First-principles data

When BaCa3Mg4 [P4/mmm] is calculated with r2SCAN, the colour CIELAB (L*) is 80, the colour CIELAB (a*) is -2, the colour CIELAB (b*) is 0.00 and the colour CIELAB (C*) is 2.
We ran r2SCAN on Mg₃Rh₂CuIn₃ [P-62m] and found that its colour CIELAB (L*) is 84, its colour CIELAB (a*) is 1, its colour CIELAB (b*) is 10 and its colour CIELAB (C*) is 10.
When SrCu₃Ga [Imma] is calculated with r2SCAN, the colour CIELAB (L*) is 84, the colour CIELAB (a*) is 3, the colour CIELAB (b*) is 7 and the colour CIELAB (C*) is 7.
When Sn4Bi [R-3m] is calculated with r²SCAN+rVV10, the colour CIELAB (L*) is 93, the colour CIELAB (a*) is -1, the colour CIELAB (b*) is -1 and the colour CIELAB (C*) is 1.
When Y2VMoSi2C [Cm] is calculated with r2SCAN, the colour CIELAB (L*) is 76, the colour CIELAB (a*) is 1, the colour CIELAB (b*) is 3 and the colour CIELAB (C*) is 3.
When HfMoGa [Imma] is calculated with r2SCAN, the colour CIELAB (L*) is 79, the colour CIELAB (a*) is 0.00, the colour CIELAB (b*) is 0.00 and the colour CIELAB (C*) is 0.00.
We ran r2SCAN on Ca₃Zn₄Ga₂ [C2/m] and found that its colour CIELAB (L*) is 82, its colour CIELAB (a*) is 0.00, its colour CIELAB (b*) is 3 and its colour CIELAB (C*) is 3.
When ordered Sr₀.₇₅Ca₀.₂₅Sn₃ [P4/mmm] is calculated with r2SCAN, the colour CIELAB (L*) is 93, the colour CIELAB (a*) is -1, the colour CIELAB (b*) is 2 and the colour CIELAB (C*) is 3.
We ran r2SCAN on Zr₅Ge₂ [C2/c] and found that its colour CIELAB (L*) is 76, its colour CIELAB (a*) is 0.00, its colour CIELAB (b*) is 1 and its colour CIELAB (C*) is 1.
We ran r2SCAN on α-PbO₂ and found that its colour CIELAB (L*) is 53, its colour CIELAB (a*) is 0.00, its colour CIELAB (b*) is 0.00 and its colour CIELAB (C*) is 0.00.
We ran r2SCAN on UB12 [Fm-3m] and found that its colour CIELAB (L*) is 70, its colour CIELAB (b*) is -3 and its colour CIELAB (C*) is 3.
When PtAu₆In [Amm2] is calculated with r2SCAN, the colour CIELAB (L*) is 84, the colour CIELAB (a*) is 2, the colour CIELAB (b*) is 10 and the colour CIELAB (C*) is 10.
When LaZrRh [P4/nmm] is calculated with r2SCAN, the colour CIELAB (L*) is 75, the colour CIELAB (a*) is 2, the colour CIELAB (b*) is -3 and the colour CIELAB (C*) is 3.
We ran r2SCAN on Zr₅In₆ [Immm] and found that its colour CIELAB (L*) is 77, its colour CIELAB (a*) is 1, its colour CIELAB (b*) is 2 and its colour CIELAB (C*) is 2.
We ran r2SCAN on Pa₃Hg [P4/mmm] and found that its colour CIELAB (L*) is 85, its colour CIELAB (a*) is 0.00, its colour CIELAB (b*) is 2 and its colour CIELAB (C*) is 2.
We ran r²SCAN+rVV10 on Y₄GeTe₂S [P2/m] and found that its colour CIELAB (L*) is 62, its colour CIELAB (a*) is 2, its colour CIELAB (b*) is 2 and its colour CIELAB (C*) is 3.
We ran r2SCAN on ZrTiInAl [P4mm] and found that its colour CIELAB (L*) is 74, its colour CIELAB (a*) is 1, its colour CIELAB (b*) is 0.00 and its colour CIELAB (C*) is 1.
We ran r2SCAN on Ca₂LaCu₄Si₄ [Immm] and found that its colour CIELAB (L*) is 72, its colour CIELAB (a*) is 5, its colour CIELAB (b*) is -2 and its colour CIELAB (C*) is 6.
When Li₃Pt₂Si [I4₁/amd] is calculated with r2SCAN, the colour CIELAB (L*) is 80, the colour CIELAB (a*) is 3, the colour CIELAB (b*) is 10 and the colour CIELAB (C*) is 11.
We ran r²SCAN+rVV10 on Sn₆Te₃Se₂S [C2/m] and found that its colour CIELAB (L*) is 86, its colour CIELAB (a*) is 3, its colour CIELAB (b*) is 0.00 and its colour CIELAB (C*) is 3.
We ran r2SCAN on Pd₈Zn₂In [Immm] and found that its colour CIELAB (L*) is 82, its colour CIELAB (a*) is -1, its colour CIELAB (b*) is 2 and its colour CIELAB (C*) is 2.
We ran r2SCAN on CaTiPt2Al [I-4m2] and found that its colour CIELAB (L*) is 76, its colour CIELAB (a*) is -2, its colour CIELAB (b*) is 0.00 and its colour CIELAB (C*) is 2.
We ran r2SCAN on SrAg₈Ga₄ [I4/mmm] and found that its colour CIELAB (L*) is 89, its colour CIELAB (a*) is 0.00, its colour CIELAB (b*) is 2 and its colour CIELAB (C*) is 2.
When BaY(BO3)2 [R-3] is calculated with r2SCAN, the colour CIELAB (L*) is 20, the colour CIELAB (a*) is 3, the colour CIELAB (b*) is -12 and the colour CIELAB (C*) is 12.